First-principles data

HSE06 run on CuBO₂ in I4̄2d finished: conventional cell volume (16 atoms) = 128.5 Å³
r²SCAN+rVV10 run on D022 vanadium trialuminide finished: unit cell volume (8 atoms) = 114.8 Å³